Crystal	Space group	Theory	Result
Y<sub>5</sub>Sc<sub>4</sub>	P6<sub>3</sub>/mcm	r2SCAN	average Y Bader charge 0.55 e; average Sc Bader charge -0.69 e
RaClF	P4/nmm	r2SCAN+rVV10	average Ra Bader charge 1.70 e; average Cl Bader charge -0.83 e; average F Bader charge -0.87 e